crystal & symmetry & theory & result \\
\hline
Ti2BeSi2 & P4/mbm & r²SCAN & ρ 3.87 g/cm³; energy relative to the most stable decomposition products 194 meV/atom; cohesive energy per atom 4.98 eV atom⁻¹; electronic density of states at the Fermi level N(E_F) 0.73 per eV per atom \\
TiNb4S8 & P63/mmc & r2SCAN+rVV10 & ρ 4.79 g/cm³; energy relative to the most stable decomposition products -23 meV/atom; cohesive energy per atom 5.81 eV atom⁻¹; electronic density of states at the Fermi level N(E_F) 0.20 per eV per atom \\
Pd₂SiSe₄ & I4₁/amd, #141 & r2SCAN+rVV10 & ρ 6.32 g/cm³; energy relative to the most stable decomposition products 172 meV/atom; cohesive energy per atom 3.76 eV atom⁻¹; electronic density of states at the Fermi level N(E_F) 0.35 per eV per atom \\
NaWF₆ & C2/m, #12 & r2SCAN+U & ρ 3.95 g/cm³ \\